First-principles data

r2SCAN+rVV10 predicts that trigonal ScSiTe3 (P-31m) has a percent change in lattice parameter a per 1% change in volume of 0.15 and a percent expansion of the c axis for 1% volume expansion of 0.70.

r2SCAN meta-GGA gives hexagonal Hf3Ni2AuZn3 (P-62m) an interband imaginary permittivity ε″ at 3 eV of 13 and an interband imaginary permittivity ε″ at 5 eV of 8.2.

r2SCAN+rVV10 gives monoclinic Tl3AgPu2Se6 (C2/m) an electron effective mass for density of states calculations of 9.0 m_e, a conduction band effective density of states N_c at room temperature of 6.8e+20 cm⁻³, an energy separation to the next conduction band of the same spin of 0.00 eV, a m_h of 2.5 m_e, a density of states effective mass of holes of 5.5 m_e and an effective valence band density of states (300 K) of 3.3e+20 cm⁻³.

r2SCAN meta-GGA predicts that orthorhombic Cu2SiS3 (Imm2) has a wavenumber of the most intense infrared band of 314 cm-1, an intensity of the strongest IR band of 747 km/mol, a summed IR intensity ΣI_IR of 1818 km/mol and a maximum polar-mode LO frequency ω_LO of 588 cm-1.

r2SCAN meta-GGA gives orthorhombic SrPF (Cmcm) a volume per atom of 19 Å³/atom.

r2SCAN meta-GGA predicts that monoclinic Mg2Pd2Si3 (C2/m) has a ⟨V_Bader⟩(Mg) of 6.1 Å3, a ⟨V_Bader⟩(Pd) of 22.6 Å3 and a ⟨V_Bader⟩(Si) of 17.9 Å3.

r2SCAN meta-GGA predicts that magnesium incorporated on the indium sublattice (Mg_In) (6-fold site) in trigonal Pt2In3 (P-3m1) (1/18 substitution) has a density of states N(E) averaged over approximately E_F ± 0.4 eV of 0.228 states/eV per atom.

r2SCAN meta-GGA predicts that triclinic Ag2Zn6Ga3 (P-1) has a N(E_F) of 0.24 per eV per atom.

r2SCAN+rVV10 gives triclinic C12H14N2O10U (P-1) a second-order elastic constant C44 of 4.5 GPa, a second-order elastic constant C55 of 10.1 GPa, a second-order elastic constant C66 of 8.1 GPa, a second-order elastic constant C14 of -1.4 GPa, a second-order elastic constant C15 of 1.6 GPa and a second-order elastic constant C16 of 0.6 GPa.

r2SCAN+rVV10 gives tetragonal Tl2PbSiTe4 (I-42m) an electron effective mass in the ab plane of 0.73 m_e and an electron effective mass along [001] of 0.33 m_e.

HSE06 hybrid DFT gives arsenic incorporated on the indium sublattice (As_In) in rock-salt InTe (12.5% As doping) (remark: doubtful: this method may have relaxed the cell to another structure than the given one) a density of states N(E) averaged over approximately E_F ± 0.4 eV of 0.382 states/eV per atom.

r2SCAN meta-GGA predicts that Sc in place of Al or Ga at the interface of AlN on GaN(0001) (2.85×10¹⁴ per cm²) has an interfacial segregation energy relative to bulk GaN of -0.09 eV, an interfacial segregation energy relative to bulk AlN of 0.05 eV, a partition energy E_part (in AlN − in GaN) of -0.14 eV and a band offset shift (AlN − GaN) of -0.02 eV.

r2SCAN+rVV10 gives monoclinic C3H10NO3P (P21) an E_above_hull of 69 meV per atom, an atomization energy per atom of 4.23 eV per atom and a theoretical density of 1.57 g/cm^3.

r2SCAN+rVV10 predicts that the Ho2O3 (100)/AgYTe2 (001) interface has a work of separation per unit area of 1.28 J m-2, a shortest film–substrate distance of 2.04 Å and an interface dipole barrier of -0.579 eV.

r2SCAN meta-GGA predicts that chalcopyrite-type ZnGeP2 (at T = 300 K) has a phonon frequency below which 50% of the heat is carried of 52 cm-1 and a phonon frequency below which 90% of the heat is carried of 106 cm-1.

r2SCAN meta-GGA predicts that G-type La2Si2O7 has a frequency-pressure slope of the highest phonon mode of 1.0 cm-1/GPa, a mode Grüneisen parameter γ(ω_max) of 0.08 and a bulk modulus of 86 GPa.

r2SCAN meta-GGA predicts that Ta7Nb (I4/mmm) has a ⟨V_Bader⟩(Ta) of 18.2 Å3 and a ⟨V_Bader⟩(Nb) of 16.9 Å3.

r2SCAN meta-GGA gives hexagonal Ba2Ag12In7 (P-6) a plasma energy ħω_p of 3.67 eV, an rms band velocity at the Fermi level of 6.34 ×10⁵ m/s, a ρ_0λ product of 23.9 ×10⁻¹⁶ Ω m², a smallest intraband plasma frequency of 2.99 eV, a Drude plasma energy (maximum over directions) of 4.74 eV and a figure of merit ρλ along the optimal transport axis of 14.2 ×10⁻¹⁶ Ω m².

r2SCAN meta-GGA gives tetragonal NbVMo4 (P4/mmm) a wavelength of the reflectance dip of 400 nm and a R_min at the reflectivity dip of 54 %.

PBEsol+D3(BJ) gives Al3B4N7 (R3m) an average electron effective mass of 0.42 m_e.

ensemble Monte Carlo (on r2SCAN's valleys corrected by HSE06) gives tetragonal MgBeSi2As4 (I-4) (bands: hse06, direction: fastest, kelvin: 300, field: 100, length: 50) a longitudinal electron mobility (∥ E, Monte Carlo) of 990 cm2/V·s.

r2SCAN meta-GGA predicts that rhombohedral BaRh2In (R-3m) has a bulk modulus B_0 of 67 GPa.

r2SCAN+rVV10 shifted to the HSE06 gap predicts that monoclinic TlTiSbO4 (P21/m) has a n(0) of 2.15, an ion-clamped dielectric constant of 4.61, a real part of the complex refractive index at 589 nm of 2.23, a Δn (long-wavelength limit) of 0.050, an optical anisotropy Δn (589 nm) of 0.060 and an Abbe number (ν_d) of 19.

r2SCAN+rVV10 gives orthorhombic BaPd2Zn2 (Fddd) a net magnetization of 0.0 μ_B/atom.